DFT results

* BaCuO2 (space group Cmcm): DFT-r2SCAN formation energy relative to the convex hull 0.0 meV atom⁻¹, energy of cohesion 4.77 eV per atom, calculated density 5.87 g cm⁻³
* K2BaBe2F8 (space group R-3m): DFT-r2SCAN formation energy relative to the convex hull 0.0 meV atom⁻¹, energy of cohesion 5.02 eV per atom, calculated density 3.58 g cm⁻³
* YIn₂CrS₆ (space group R3): DFT-r2SCAN formation energy relative to the convex hull 64 meV atom⁻¹, energy of cohesion 4.20 eV per atom, calculated density 4.31 g cm⁻³
* BaSrGdSbO₆ (space group P1̄): DFT-r2SCAN formation energy relative to the convex hull 14 meV atom⁻¹, energy of cohesion 5.63 eV per atom, calculated density 6.71 g cm⁻³, E_form (SOC) -2.882 eV per atom
* CaMg30FeO32 (space group P4/mmm): r2SCAN+U formation energy relative to the convex hull 19 meV atom⁻¹, calculated density 3.66 g cm⁻³
* C₂₁H₁₅BrN₂S (space group P1̄): r2SCAN+rVV10 formation energy relative to the convex hull 246 meV atom⁻¹, energy of cohesion 5.23 eV per atom, calculated density 1.62 g cm⁻³
* Sr2PaN3 (space group Fddd): DFT-r2SCAN formation energy relative to the convex hull 0.0 meV atom⁻¹, energy of cohesion 5.55 eV per atom, calculated density 7.17 g cm⁻³, E_form (SOC) -1.513 eV per atom
* Co7(HPO4)4(PO4)2 (space group P-1): r2SCAN+U formation energy relative to the convex hull 0.0 meV atom⁻¹, calculated density 3.88 g cm⁻³
* ZnMn₂O₄ (space group Fddd): r2SCAN+U formation energy relative to the convex hull 0.0 meV atom⁻¹, calculated density 5.24 g cm⁻³; vs measured: ZnMn2O4 (hetaerolite, I41/amd): density = 5.18 g/cm³
* Li₃AuSe₂ (space group Ibam): DFT-r2SCAN formation energy relative to the convex hull 2 meV atom⁻¹, energy of cohesion 3.29 eV per atom, calculated density 5.32 g cm⁻³, E_form (SOC) -1.084 eV per atom
* Ba3In2TeO9 (space group Immm): DFT-r2SCAN formation energy relative to the convex hull 0.0 meV atom⁻¹, energy of cohesion 4.87 eV per atom, calculated density 6.96 g cm⁻³, E_form (SOC) -2.279 eV per atom
* K₂USb₂Se₆ (space group C2/m): r2SCAN+rVV10 formation energy relative to the convex hull 10 meV atom⁻¹, energy of cohesion 3.69 eV per atom, calculated density 4.97 g cm⁻³, E_form (SOC) -0.993 eV per atom
* K4Y3US8 (space group R-3m): r2SCAN+rVV10 formation energy relative to the convex hull 6 meV atom⁻¹, energy of cohesion 5.05 eV per atom, calculated density 3.67 g cm⁻³, E_form (SOC) -2.085 eV per atom
* AlTa2O6 (space group P42/mnm): DFT-r2SCAN formation energy relative to the convex hull 34 meV atom⁻¹, energy of cohesion 7.13 eV per atom, calculated density 8.36 g cm⁻³, E_form (SOC) -3.066 eV per atom
* C₁₁H₂₀N₂O₃ (space group P1): r2SCAN+rVV10 formation energy relative to the convex hull 101 meV atom⁻¹, energy of cohesion 4.48 eV per atom, calculated density 1.31 g cm⁻³
* BaAcPuO₆ (space group P3̄1c): DFT-r2SCAN formation energy relative to the convex hull 84 meV atom⁻¹, energy of cohesion 5.83 eV per atom, calculated density 7.03 g cm⁻³, E_form (SOC) -3.032 eV per atom